With r2SCAN+rVV10, we obtain for AgGe7Te16 [I-4] a volumetric mass density of 5.78 g cm⁻³, a decomposition energy (negative if stable) of 74 meV/atom, a cohesive energy of 2.96 eV per atom and an electronic DOS g(E_F) of 0.37 per eV per atom.